Gd(SH)S [P21/m, #11]; DFT (r2SCAN); ΔEf -1.54 eV/atom
Pd8Al17Si4 [I41/a, #88]; DFT (r2SCAN); Pd 4d orbital occupancy per atom 9.3; centroid of the occupied Pd 4d PDOS (EF = 0) -4.87 eV; Al 3p orbital occupancy per atom 2.1; centroid of the occupied Al 3p PDOS (EF = 0) -4.56 eV; Si 3p orbital occupancy per atom 2.8; centroid of the occupied Si 3p PDOS (EF = 0) -4.70 eV